rhombohedral As₆O₁₂Ta (R3̄) by r2SCAN meta-GGA → unit cell volume (hexagonal axes, Z = 3) 866.4 Å³
B6N5Sb (Cm) by rev-vdW-DF2 → unit cell volume (Z = 2) 297.3 Å³, volume per atom 12.39 Å³
orthorhombic BFeMn (Ima2) by r2SCAN meta-GGA → unit cell volume (Z = 4) 113.4 Å³
Ga5AlAs6 (C222) by DFT (PBE) → unit cell volume 569.1 Å³, number of atoms in the cell 24
triclinic Ag₃AlP₂ (P1) by r²SCAN+rVV10 → unit cell volume (78 atoms) 1454 Å³, volume per atom 18.64 Å³
hexagonal cadmium sulphide (CdS) (P6₃mc) by PET-MAD-S 1.6 (machine-learned potential) → unit cell volume (8 atoms) 202.8 Å³
Sc5Cl8 (C2/m) by r2SCAN meta-GGA → unit cell volume 638.8 Å³, number of atoms in the cell 26
Zn13Sb8As2 (C2) by r2SCAN meta-GGA → unit cell volume (Z = 2) 1045 Å³
orthorhombic chloroform (CHCl₃) (Pnma) by r²SCAN+rVV10 → unit cell volume 387.2 Å³, number of atoms in the cell 20, volume per atom 19.36 Å³
Al₆O₁₂Sr₄Te sodalite by r2SCAN meta-GGA → unit cell volume 828.9 Å³, number of atoms in the cell 46, volume per atom 18.02 Å³
orthorhombic NiPtSi₂ (Pmn2₁) by CHGNet 0.3.0 (machine-learned potential) → unit cell volume (8 atoms) 110.9 Å³, volume per atom 13.86 Å³
tetragonal BeCuLu₂O₅ (P4/nmm) by DFT (PBE) → unit cell volume (Z = 2) 212.8 Å³
cubic rhodium metal (Rh) (Fm3̄m) by PET-OMat-S (machine-learned potential) → unit cell volume (4 atoms) 56.16 Å³
tetragonal Hf₂InPt₂Sb (I4̄2d) by DFT (PBE) → unit cell volume 522.2 Å³, number of formula units Z 4
cubic Ba₂LaO₆P (Fm3̄m) by SevenNet-0 (machine-learned potential) → unit cell volume 574.3 Å³, number of atoms in the cell 40
monoclinic CdCu₂Ga₂Hg₃Mg₂Te₁₀ (C2) by r2SCAN meta-GGA → unit cell volume 1269 Å³, number of atoms in the cell 40, volume per atom 31.72 Å³
rhombohedral BaF₆Re (R3̄m) by r2SCAN meta-GGA → unit cell volume (hexagonal axes, Z = 3) 357.9 Å³
B2 YMg (Pm-3m) by DFT (PBE) → unit cell volume 55.00 Å³, number of atoms in the cell 2
orthorhombic vanadium(V) oxide (V₂O₅) (Cmm2) by r²SCAN+rVV10 → unit cell volume 170.1 Å³, number of formula units Z 2
cubic Al₄Cu₃Ni (Im3̄m) by DFT (PBE) → unit cell volume 207.3 Å³, number of formula units Z 2, volume per atom 12.96 Å³
monoclinic C₄H₄N₆O₅ (P2₁/c) by r²SCAN+D3(BJ) → unit cell volume 721.0 Å³, number of formula units Z 4
triclinic Hf₂N₉Sc₈ (P1̄) by r2SCAN meta-GGA → unit cell volume 229.1 Å³, number of atoms in the cell 19
monoclinic AlBr₅Ge (Cc) by r²SCAN+rVV10 → unit cell volume 927.4 Å³, number of atoms in the cell 28
tetragonal Ba₃N₆Np₂ (I4/mmm) by r2SCAN meta-GGA → unit cell volume 411.2 Å³, number of atoms in the cell 22
NaThO(BO3) (P-6m2) by r2SCAN meta-GGA → unit cell volume (7 atoms) 98.49 Å³
tetragonal MoO₄Sn (I4₁md) by DFT (PBEsol) (remark: not the ground state) → unit cell volume (Z = 4) 281.9 Å³, volume per atom 11.75 Å³
orthorhombic AuO₆ScZr₂ (Pmm2) by DFT (PBEsol) → unit cell volume 140.4 Å³, number of atoms in the cell 10, volume per atom 14.04 Å³
orthorhombic FeHfNb (Imma) by DFT (PBEsol) → unit cell volume 194.1 Å³, number of formula units Z 4
orthorhombic Ge₉Sn (Imm2) by GFN1-xTB (tight binding) → unit cell volume (20 atoms) 499.8 Å³, volume per atom 24.99 Å³
rhombohedral As₃In₄P (R3̄m) by r2SCAN meta-GGA → unit cell volume (hexagonal axes) 537.2 Å³, number of formula units Z 3
MgLaNi2Bi2 (P-3m1) by MS0 → unit cell volume 126.3 Å³, number of formula units Z 1, volume per atom 21.05 Å³
tetragonal CoCr₈ (I4/mmm) by r2SCAN meta-GGA → unit cell volume (18 atoms) 204.6 Å³, volume per atom 11.37 Å³